Calculated properties

1. NiBrCl2 (No. 10): r²SCAN+rVV10 unit cell volume (Z = 2) 192.3 Å³
2. SnCu2 (No. 194): vdW-DF3-opt2 unit cell volume 95.64 Å³, number of atoms in the cell 6, volume per atom 15.94 Å³
3. PdCo (No. 12): MEAM (force field) unit cell volume 103.5 Å³, number of formula units Z 4, volume per atom 12.93 Å³
4. CaBa14Na14N6 (No. 225): r²SCAN unit cell volume (140 atoms) 5804 Å³, volume per atom 41.46 Å³
5. Mn3B4 (No. 71): GGA-PBEsol unit cell volume 108.8 Å³, number of atoms in the cell 14
6. IrCs2Cl6 (No. 225): SevenNet-l3i5 (machine-learned potential) unit cell volume (Z = 4) 1163 Å³, volume per atom 32.30 Å³
7. ordered Ga0.5Al0.5P0.5As0.5 (No. 8): LDA unit cell volume 170.4 Å³, number of atoms in the cell 8
8. MnRbCsH6 (No. 216): GGA-PBEsol unit cell volume 646.4 Å³, number of atoms in the cell 36